Simulation summary

* ZnTiF6 (R-3), O on F's site: r2SCAN with HSE06 band edges double donor level (+2/+1) below Ec 5.68 eV, donor level (+1/0) above Ev 1.81 eV, donor ionization energy (+1/0) 4.73 eV, acceptor ionization energy (0/-1) 3.25 eV, acceptor level (0/-1) below Ec 3.29 eV
* Al4GaP5 (Imm2), Mg_{Al} center, Wyck. 4d, x/a = 0, y/b = 0.2, z/c = 0.0: r2SCAN with HSE06 band edges acceptor ionization energy (0/-1) 0.07 eV, acceptor level (0/-1) below Ec 2.20 eV